At the DFT (LDA) level, SnSb2O6 (space group R3) shows a unit cell volume (hexagonal axes) of 393.7 Å³ and a number of formula units Z of 3. At the DFT-r2SCAN level, La2Ge2VN5 (space group C2) shows a volume of the unit cell (20 atoms) of 328.8 Å³. At the DFT-r2SCAN level, YCoZn4 (space group F-43m) shows a unit cell volume of 364.9 Å³, a number of formula units Z of 4 and a volume per atom of 15.20 Å³. At the DFT-PBE level, PbTaSbO6 (space group F-43m) shows a unit cell volume of 512.4 Å³ and a number of atoms in the cell of 36.